Crystal & Space group & Functional & Result \\
\hline
trigonal BiSbS$_{2}$ & #156 & PBE+D3(BJ) & conventional cell volume (Z = 3) 306.9 Å³ \\
monoclinic RuIr$_{2}$O$_{7}$ & #14 & r²SCAN+rVV10 & cell volume V (Z = 4) 418.8 Å³ \\
MgCd2ZnTe4 & R3m & AM05 & volume of the unit cell (hexagonal axes, 24 atoms) 788.7 Å³ \\
cubic Pt$_{7}$Sn & #225 & r²SCAN & cell volume V (Z = 4) 505.5 Å³ \\